Computed values

Task: estimate the r2SCAN result for Pt3Pd6V [Pm].
Answer: largest local moment 1.10 Bohr magnetons, saturation magnetisation μ_0M_s 0.01 T, abs(P(EF)) 26 % and ferromagnetic stabilization energy relative to the lowest competing magnetic order 7.9 meV per magnetic atom

Q: What does PBE give for UThP2 [R-3m]?
A: The largest local moment is 1.87 Bohr magnetons, the saturation magnetisation μ_0M_s is 0.00 T, the abs(P(EF)) is 0.0 % and the ferromagnetic stabilization energy relative to the lowest competing magnetic order is -25 meV per magnetic atom.

Task: estimate the r²SCAN+U result for Co4La4O11 [Pm].
Answer: largest local moment 2.47 Bohr magnetons, saturation magnetisation μ_0M_s 0.00 T and ferromagnetic stabilization energy relative to the lowest competing magnetic order -35 meV per magnetic atom

Task: estimate the rev-vdW-DF2 result for Cu2Ca3O5 [Immm].
Answer: largest local moment 0.23 Bohr magnetons, saturation magnetisation μ_0M_s 0.00 T and ferromagnetic stabilization energy relative to the lowest competing magnetic order -5 meV per magnetic atom